Calculated properties

[r2SCAN+rVV10 and r2SCAN] ZnGa2Te2Se2 [C2]: stiffness matrix element C11 = 95.1 GPa, stiffness matrix element C12 = 32.7 GPa, stiffness matrix element C13 = 12.2 GPa, stiffness matrix element C22 = 61.2 GPa, stiffness matrix element C23 = 32.2 GPa, stiffness matrix element C33 = 70.7 GPa
[DFT-r2SCAN] PbHf(AsO4)2 [C2/m]: r²SCAN bandgap excluding SOC = 4.32 eV
[r2SCAN+rVV10] Cs3Rb2NaCl6 [C2/m]: average partial charge on cesium by Bader partitioning = 0.85 e, average partial charge on rubidium by Bader partitioning = 0.85 e, average partial charge on sodium by Bader partitioning = 0.90 e, average partial charge on chlorine by Bader partitioning = -0.86 e
[HSE06 + SOC] Ba2GaSbO [P21/m]: ratio of electrical conductivity to relaxation time at room temperature without doping = 0.00011 ×10¹⁸ per Ω m s, ratio of electrical conductivity to relaxation time at 600 K without doping = 0.040 ×10¹⁸ per Ω m s, ratio of electrical conductivity to relaxation time at 900 K without doping = 0.35 ×10¹⁸ per Ω m s
[DFT-r2SCAN] La2Rh5B4(133) slab [Fmmm]: surface formation energy = 1.73 J/m²
[DFT-PBEsol] MgZn4SeTe4 [R3m]: m_h* (harmonic average over directions) = 0.235 mₑ
[DFT-HSE06] β-Mg2Si, aluminum replacing magnesium (AlMg) (remark: further charges may be stable): (1+/0) level relative to the valence band maximum = 0.56 eV, donor ionization energy (1+/0) = 0.00 eV
[r2SCAN+rVV10] NpICl3 [P21/m]: E_form = -1.88 eV per atom